{"compound": "K2ZrGe2O7", "space_group": "C2/c", "system": "N on O's site, site 4e at 0 0.14 0.25", "method": "r2SCAN with HSE06 band edges", "remark": "further charges may be stable", "emission bandwidth at 300 K for electron capture by a center of charge 0 [eV]": 0.72}
{"compound": "SrMgBr2", "space_group": "R-3m", "method": "DFT-LDA", "C11 [GPa]": 15.67, "C12 [GPa]": 4.36, "C13 [GPa]": 1.27, "C33 [GPa]": 20.53, "C44 [GPa]": -2.31}
{"compound": "amorphous N40Si36W24", "method": "r2SCAN meta-GGA", "remark": "a learned potential made the glass; the alloy has partly unmixed", "isochoric specific heat capacity from harmonic phonons at 500 K [J/(g K)]": 0.358, "isochoric specific heat capacity from harmonic phonons at 600 K [J/(g K)]": 0.374}
{"compound": "In3Pd4Hf", "space_group": "I4/mmm", "system": "neutral missing Pd atom, 32-atom host supercell, chemical potentials taken from the elemental phases", "method": "r2SCAN+SOC", "remark": "doubtful: it includes the strain energy of another functional's geometry", "energy of formation [eV]": 1.28}
{"compound": "GeBr2", "space_group": "Cmce", "method": "r2SCAN with spin–orbit coupling", "hole-band spin splitting [meV]": 0.00, "valence-band linear Rashba/Dresselhaus spin-splitting coefficient [eV Å]": 0.00, "conduction-band spin splitting [meV]": 0.00, "linear spin-splitting coefficient of the conduction band [eV Å]": 0.00}
{"compound": "Ru2La5(1 0 0) surface", "space_group": "C2/c", "system": "terminated by La over Ru", "method": "r2SCAN meta-GGA", "mean tensile surface stress (τ_11 + τ_22)/2 [N/m]": 0.3}
{"compound": "Zn2MgSeTe2", "space_group": "Imm2", "system": "shear strain of +2.25% between the [100] and [010] directions", "method": "r2SCAN meta-GGA", "lowest ω_opt(Γ) (< 0 if imaginary) [cm-1]": 57.25, "mean electronic dielectric constant ε_∞": 6.384, "mean long-wavelength refractive index": 2.527}
{"compound": "NiPd4", "space_group": "C2/m", "method": "PBEsol+DMFT", "maximum long-time d-shell magnetic moment in the paramagnetic phase [Bohr magnetons]": 0.730, "largest instantaneous d-shell moment m_inst [Bohr magnetons]": 1.074}
{"compound": "PtLa2O5", "space_group": "P-1", "method": "r2SCAN meta-GGA", "calculated minimum direct energy gap [eV]": 2.26}
{"compound": "Ag2In", "space_group": "Immm", "method": "r2SCAN meta-GGA", "DOS within ~0.2 eV of E_F [states/eV per atom]": 0.271, "free-carrier plasma energy averaged over all directions [eV]": 8.328, "mean ρ_0 × λ over crystal directions [10⁻¹⁶ Ω m²]": 10.05}
{"compound": "TlPr2", "space_group": "Pmmn", "method": "r2SCAN meta-GGA", "Pr root mean square displacement (1D RMSD) at 0 K [Å]": 0.043, "Tl root mean square displacement (1D RMSD) at 0 K [Å]": 0.038}
{"compound": "HgAu3V10Nb2", "space_group": "Pmmm", "system": "double counting: fixed, bands: r2scan, kelvin: 600", "method": "r2SCAN+DMFT at 600 K with a fixed double counting, paramagnetic", "PM-state E_gap (DMFT) [eV]": 0.0, "max. long-lived local moment m_z (DMFT, PM phase) [Bohr magnetons]": 0.62, "largest equal-time local moment ⟨m_z²⟩^(1/2) from dynamical mean-field theory (DMFT) [Bohr magnetons]": 2.01}
{"compound": "NiNa6O4", "space_group": "Cc", "method": "r2SCAN+U", "E_f [eV atom⁻¹]": -1.36}
{"compound": "RhMgSi", "space_group": "Pnma", "method": "r2SCAN meta-GGA", "bare plasma frequency ω_pl [eV]": 4.39, "Fermi velocity v_F (rms) [×10⁵ m/s]": 5.55, "product of electrical resistivity ρ and carrier mean free path λ [×10⁻¹⁶ Ω m²]": 14.9, "smallest principal plasma frequency [eV]": 3.57, "largest principal plasma frequency [eV]": 5.47, "electrical resistivity times electron mean free path (ρ·λ) for transport along the best axis [×10⁻¹⁶ Ω m²]": 10.1}
{"compound": "Ag2RbPS4", "space_group": "I-42m", "method": "r2SCAN shifted to the HSE06 gap", "n_o(589 nm)": 2.45, "c-axis refractive index at 589 nm": 2.31}
{"compound": "SbOF3", "space_group": "P-1", "system": "F interstitial, reservoirs: phases into which the host would decompose", "method": "r2SCAN+rVV10 with HSE06 band edges", "midgap formation energy [eV]": 2.07}